Calculated properties

tetragonal lanthanum oxide fluoride was studied in r2SCAN meta-GGA, where its constant-volume specific heat capacity at 298 K equals 0.374 J/g·K. Within r2SCAN meta-GGA, SrCaAl2Si2N6 in P1 is found to have a hole band mass in a direction inclined at 27° to [001] of 0.64 mₑ, a hole mass 27° off the (010) normal of 1.9 mₑ and a hole effective mass mh* at 7° from the (100) normal of 4.9 mₑ.